Compound & Symmetry & Functional & Result \\
\hline
Cl4 Cu1 Na1 & P21/c & r2SCAN+rVV10 shifted to the HSE06 gap & calculated onset above band gap 0.08 eV; onset of direct absorption at 10 per μm 1.96 eV; efficiency of an ideal solar cell 0.5 μm thick by direct absorption 24.6 % \\
KRhF6 & R-3 & r2SCAN shifted to the HSE06 gap & calculated onset above band gap 0.03 eV; onset of direct absorption at 10 per μm 2.09 eV; efficiency of an ideal solar cell 0.5 μm thick by direct absorption 7.9 % \\
TiWO4 & P2/m & r2SCAN+U shifted to the HSE06 gap & calculated onset above band gap 0.53 eV; onset of direct absorption at 10 per μm 1.32 eV; direct absorption at 589 nm 15 per μm; efficiency of an ideal solar cell 0.5 μm thick by direct absorption 13.9 % \\
In1 K4 S8 Y3 & R-3m & r2SCAN+rVV10 shifted to the HSE06 gap & calculated onset above band gap 0.18 eV; onset of direct absorption at 10 per μm 3.74 eV; direct absorption at 589 nm 0.00 per μm; efficiency of an ideal solar cell 0.5 μm thick by direct absorption 12.1 % \\
KVOBr4 & C2 & r2SCAN+rVV10 shifted to the HSE06 gap & calculated onset above band gap 0.06 eV; onset of direct absorption at 10 per μm 2.08 eV; efficiency of an ideal solar cell 0.5 μm thick by direct absorption 22.9 % \\
Br8 Ga2 In1 Pa1 & P2/m & r2SCAN+rVV10 shifted to the HSE06 gap & calculated onset above band gap 0.22 eV; onset of direct absorption at 10 per μm 2.12 eV; direct absorption at 589 nm 8.3 per μm; efficiency of an ideal solar cell 0.5 μm thick by direct absorption 21.7 % \\
In1 Te2 Y1 & Amm2 & r2SCAN+rVV10 shifted to the HSE06 gap & calculated onset above band gap 0.10 eV; direct absorption at 589 nm 52 per μm; efficiency of an ideal solar cell 0.5 μm thick by direct absorption 5.4 % \\
Cl11 N1 Re2 S2 & C2/c & r2SCAN+rVV10 shifted to the HSE06 gap & calculated onset above band gap 0.02 eV; onset of direct absorption at 10 per μm 2.75 eV; direct absorption at 589 nm 0.00 per μm; efficiency of an ideal solar cell 0.5 μm thick by direct absorption 12.3 % \\
C12H9I2N3Pb & Cc & r2SCAN+rVV10 shifted to the HSE06 gap & calculated onset above band gap 0.15 eV; onset of direct absorption at 10 per μm 2.70 eV; direct absorption at 589 nm 0.00 per μm; efficiency of an ideal solar cell 0.5 μm thick by direct absorption 11.1 % \\
Bi2 Ca5 Ge1 & Pnma & r2SCAN shifted to the HSE06 gap + SOC & calculated onset above band gap 0.29 eV; onset of direct absorption at 10 per μm 1.43 eV; direct absorption at 589 nm 37 per μm; efficiency of an ideal solar cell 0.5 μm thick by direct absorption 9.9 % \\
Fr2PdF5 & P4/mmm & r2SCAN shifted to the HSE06 gap & calculated onset above band gap 0.03 eV; onset of direct absorption at 10 per μm 3.01 eV; direct absorption at 589 nm 0.00 per μm; efficiency of an ideal solar cell 0.5 μm thick by direct absorption 4.5 % \\
Cd1 Cs1 Sc1 Se3 & P21/m & r2SCAN+rVV10 shifted to the HSE06 gap & calculated onset above band gap 0.25 eV; onset of direct absorption at 10 per μm 3.17 eV; direct absorption at 589 nm 0.00 per μm; efficiency of an ideal solar cell 0.5 μm thick by direct absorption 5.3 % \\
Li2IrCl6 & Pnnm & r2SCAN shifted to the HSE06 gap & calculated onset above band gap 0.20 eV; onset of direct absorption at 10 per μm 1.47 eV; direct absorption at 589 nm 0.043 per μm; efficiency of an ideal solar cell 0.5 μm thick by direct absorption 21.1 % \\
Na3Ti2VTe6 & C2/m & r2SCAN+rVV10 shifted to the HSE06 gap & calculated onset above band gap 0.25 eV; onset of direct absorption at 10 per μm 1.06 eV; direct absorption at 589 nm 17 per μm; efficiency of an ideal solar cell 0.5 μm thick by direct absorption 9.9 % \\
Fr4 S4 V1 & P42/nmc & r2SCAN+rVV10 shifted to the HSE06 gap & calculated onset above band gap 0.18 eV; onset of direct absorption at 10 per μm 2.07 eV; direct absorption at 589 nm 12 per μm; efficiency of an ideal solar cell 0.5 μm thick by direct absorption 10.3 % \\
K1 Mg1 Np1 Te3 & P21/m & r2SCAN+rVV10 shifted to the HSE06 gap & calculated onset above band gap 0.15 eV; onset of direct absorption at 10 per μm 2.52 eV; direct absorption at 589 nm 0.72 per μm; efficiency of an ideal solar cell 0.5 μm thick by direct absorption 18.6 % \\
Br1 I6 U2 & P1 & r2SCAN+U shifted to the HSE06 gap & calculated onset above band gap 0.05 eV; onset of direct absorption at 10 per μm 0.82 eV; direct absorption at 589 nm 2.3 per μm; efficiency of an ideal solar cell 0.5 μm thick by direct absorption 13.3 % \\
Cl7 Nb3 Te1 & P-3m1 & r2SCAN+rVV10 shifted to the HSE06 gap & calculated onset above band gap 0.02 eV; onset of direct absorption at 10 per μm 1.66 eV; direct absorption at 589 nm 0.24 per μm; efficiency of an ideal solar cell 0.5 μm thick by direct absorption 23.6 % \\
In2 Po4 Ra1 & I422 & r2SCAN shifted to the HSE06 gap + SOC & calculated onset above band gap 0.85 eV; onset of direct absorption at 10 per μm 1.59 eV; direct absorption at 589 nm 32 per μm; efficiency of an ideal solar cell 0.5 μm thick by direct absorption 2.6 % \\
At1 Bi1 Cd1 O2 & P21/m & r2SCAN+rVV10 shifted to the HSE06 gap & calculated onset above band gap 0.40 eV; onset of direct absorption at 10 per μm 3.74 eV; direct absorption at 589 nm 0.00 per μm; efficiency of an ideal solar cell 0.5 μm thick by direct absorption 6.5 % \\
Cu1 N3 & I41/amd & r2SCAN+rVV10 shifted to the HSE06 gap & calculated onset above band gap 0.04 eV; onset of direct absorption at 10 per μm 2.69 eV; direct absorption at 589 nm 1.3 per μm; efficiency of an ideal solar cell 0.5 μm thick by direct absorption 19.7 % \\
Br1 O4 Tc1 Y1 & C2/m & r2SCAN shifted to the HSE06 gap & calculated onset above band gap 0.88 eV; onset of direct absorption at 10 per μm 3.52 eV; direct absorption at 589 nm 0.39 per μm; efficiency of an ideal solar cell 0.5 μm thick by direct absorption 14.6 % \\
NaPuGe2Br8 & P2/m & r2SCAN+rVV10 shifted to the HSE06 gap & calculated onset above band gap 0.41 eV; onset of direct absorption at 10 per μm 4.60 eV; direct absorption at 589 nm 0.00 per μm; efficiency of an ideal solar cell 0.5 μm thick by direct absorption 1.7 % \\
FrCuPuS3 & Cmcm & r2SCAN+rVV10 shifted to the HSE06 gap & calculated onset above band gap 0.49 eV; onset of direct absorption at 10 per μm 1.84 eV; efficiency of an ideal solar cell 0.5 μm thick by direct absorption 19.0 % \\
Cr1 Na4 S8 Ti3 & R3m & r2SCAN shifted to the HSE06 gap & calculated onset above band gap 0.40 eV; onset of direct absorption at 10 per μm 2.00 eV; direct absorption at 589 nm 29 per μm; efficiency of an ideal solar cell 0.5 μm thick by direct absorption 20.8 % \\
Li4 Pu3 S8 Y1 & R-3m & r2SCAN shifted to the HSE06 gap & calculated onset above band gap 0.10 eV; direct absorption at 589 nm 0.00 per μm; efficiency of an ideal solar cell 0.5 μm thick by direct absorption 18.9 % \\
I4 Pu1 Rb1 & C2/m & r2SCAN+rVV10 shifted to the HSE06 gap & calculated onset above band gap 0.72 eV; onset of direct absorption at 10 per μm 4.91 eV; direct absorption at 589 nm 0.00 per μm; efficiency of an ideal solar cell 0.5 μm thick by direct absorption 2.8 % \\
Cl6 Cu1 Rb1 V1 & C2 & r2SCAN+U+rVV10 shifted to the HSE06 gap & calculated onset above band gap 0.10 eV; onset of direct absorption at 10 per μm 3.68 eV; direct absorption at 589 nm 0.00 per μm; efficiency of an ideal solar cell 0.5 μm thick by direct absorption 9.1 % \\
Sr6CrN5 & P63/mcm & r2SCAN shifted to the HSE06 gap & calculated onset above band gap 0.06 eV; onset of direct absorption at 10 per μm 2.13 eV; efficiency of an ideal solar cell 0.5 μm thick by direct absorption 30.4 % \\
Sr2CeCu2S5 & C2/m & r2SCAN shifted to the HSE06 gap & calculated onset above band gap 0.21 eV; onset of direct absorption at 10 per μm 1.72 eV; direct absorption at 589 nm 9.8 per μm; efficiency of an ideal solar cell 0.5 μm thick by direct absorption 25.9 % \\
Ag1 Cl1 S2 & C2/m & r2SCAN+rVV10 shifted to the HSE06 gap & calculated onset above band gap 0.22 eV; onset of direct absorption at 10 per μm 1.59 eV; direct absorption at 589 nm 63 per μm; efficiency of an ideal solar cell 0.5 μm thick by direct absorption 24.0 % \\
H3 Si1 Te1 & P-1 & r2SCAN+rVV10 shifted to the HSE06 gap & calculated onset above band gap 0.02 eV; onset of direct absorption at 10 per μm 0.55 eV; direct absorption at 589 nm 1.0 per μm; efficiency of an ideal solar cell 0.5 μm thick by direct absorption 14.7 % \\